DFT results

r2SCAN+rVV10 gives 1L-MoSSe/1L-PtSeTe an interlayer binding energy per unit area of 15.90 meV/Å^2, an interlayer spacing of 3.675 Å and an interfacial dipole shift of 0.051 eV.
r2SCAN+rVV10 predicts that 1L-ZrSSe/1L-ZrSe<sub>2</sub> has an interlayer binding energy per unit area of 13.85 meV/Å^2, an interlayer spacing of 3.401 Å and an interfacial dipole shift of 0.001 eV.
r2SCAN+rVV10 predicts that 1L-PtSSe/1L-Mo<sub>0.5</sub>W<sub>0.5</sub>Te<sub>2</sub> has an interlayer binding energy per unit area of 15.8 meV/Å^2, an interlayer spacing of 3.68 Å and an interfacial dipole shift of 0.0612 eV.
r2SCAN+rVV10 predicts that 1L-PdSe<sub>2</sub>/1L-In2Se3-oct has an interlayer binding energy per unit area of 13.78 meV/Å^2, an interlayer spacing of 3.284 Å and an interfacial dipole shift of -0.111 eV.
r2SCAN+rVV10 gives In2Se3-tet on PtSSe an interlayer binding energy per unit area of 13.03 meV/Å^2, an interlayer spacing of 3.519 Å and an interfacial dipole shift of -0.04 eV.
r2SCAN+rVV10 gives 1L-GaTe/1L-HfS<sub>3</sub> an interlayer binding energy per unit area of 14.39 meV/Å^2, an interlayer spacing of 3.658 Å and an interfacial dipole shift of -0.035 eV.
r2SCAN+rVV10 gives 1L-AlOCl/1L-In2Se3-oct an interlayer binding energy per unit area of 10.6 meV/Å^2, an interlayer spacing of 3.48 Å and an interfacial dipole shift of -0.0840 eV.
r2SCAN+rVV10 gives 1L-HfS<sub>2</sub>/1L-MoSTe (remark: unreliable, as it has next to no gap) an interlayer binding energy per unit area of 16.37 meV/Å^2, an interlayer spacing of 3.62 Å and an interfacial dipole shift of 0.518 eV.
r2SCAN+rVV10 gives MoSe2 on PtSe2 an interlayer binding energy per unit area of 15.98 meV/Å^2, an interlayer spacing of 3.498 Å and an interfacial dipole shift of -0.058 eV.
r2SCAN+rVV10 gives 1L-ZrSeS/1L-Bi<sub>2</sub>Te<sub>3</sub> an interlayer binding energy per unit area of 13.48 meV/Å^2, an interlayer spacing of 3.449 Å and an interfacial dipole shift of 0.13 eV.
r2SCAN+rVV10 gives 1L-SnS/1L-arsenene an interlayer binding energy per unit area of 17.67 meV/Å^2, an interlayer spacing of 3.374 Å and an interfacial dipole shift of -0.057 eV.
r2SCAN+rVV10 gives 1L-InOBr/1L-MoO<sub>3</sub> an interlayer binding energy per unit area of 7.23 meV/Å^2, an interlayer spacing of 3.02 Å and an interfacial dipole shift of -0.0101 eV.
r2SCAN+rVV10 gives 1L-WSTe/1L-GeSe an interlayer binding energy per unit area of 20.3 meV/Å^2, an interlayer spacing of 3.56 Å and an interfacial dipole shift of -0.142 eV.
r2SCAN+rVV10 predicts that 1L-BiTeI/1L-BiTeCl has an interlayer binding energy per unit area of 9.18 meV/Å^2 and an interlayer spacing of 3.482 Å.
r2SCAN+rVV10 gives 1L-MoSSe/1L-PtTeS an interlayer binding energy per unit area of 16.8 meV/Å^2 and an interlayer spacing of 3.34 Å.
r2SCAN+rVV10 predicts that 1L-MoSeTe/1L-SnS<sub>2</sub> (remark: unreliable, as it has next to no gap) has an interlayer binding energy per unit area of 14.69 meV/Å^2, an interlayer spacing of 3.68 Å and an interfacial dipole shift of -0.147 eV.